First-principles data

With r2SCAN with spin–orbit coupling, we obtain for KSn3Br7 in C2/m, monoclinic a valence spin splitting of 0.00 meV, a valence spin splitting coefficient α of 0.00 eV Å, a conduction spin splitting of 0.00 meV and a conduction spin splitting coefficient α of 0.00 eV Å.
Calculations on trigonal Te(10-10) covered by B2 VTc(100) with r2SCAN+rVV10 with HSE06 band edges (remark: this method failed a lab check: a barrier's change between two metals on one substrate) yield an electron barrier of 0.424 eV and a hole barrier of -0.0128 eV.
Calculations on Fe2Pt in Pnma, orthorhombic with DFT-r2SCAN yield a volume of 13.4 Å³ per atom.
Calculations on FeRuSb4 in P2/m, monoclinic with DFT-r2SCAN yield a net moment of 0.00 μB per atom.